{"formula": "Mg4N4Zr", "sg": "P-1", "case": "point defect V_Zr", "xc": "r²SCAN with HSE06 band edges", "remark": "further charges may be stable", "zero phonon line (hole capture at charge +1) [eV]": 1.34, "relaxation energy (hole capture at charge +1) [eV]": 0.49, "emission peak if radiative (hole capture at charge +1) [eV]": 0.85, "emission width at 300 K (hole capture at charge +1) [eV]": 0.45}
{"formula": "monoclinic barium disilicate", "case": "point defect Al_Si, Wyckoff site 8f, x = 0.24, y = 0.38, z = 0.18", "xc": "r²SCAN with HSE06 band edges", "zero phonon line (electron capture at charge 0) [eV]": 4.91, "relaxation energy (electron capture at charge 0) [eV]": 1.68, "mean phonon energy (electron capture at charge 0) [meV]": 57, "classical barrier to nonradiative capture (electron capture at charge 0) [eV]": 1.56, "emission peak if radiative (electron capture at charge 0) [eV]": 3.23, "emission width at 300 K (electron capture at charge 0) [eV]": 0.81}